Calculated properties

tetragonal Hf2In4Sn (P4/mbm) was studied in PBEsol, where its net magnetic moment equals 0.00 μB per formula unit.